Simulation summary

When Ga$_2$Se$_3$ (gallium(III) selenide) (space group C2/m, no. 12) is calculated with MACE-MPA-0 (machine-learned potential), the cell volume is 476.3 Å³, the number of atoms in the cell is 20 and the volume per atom is 23.82 Å³.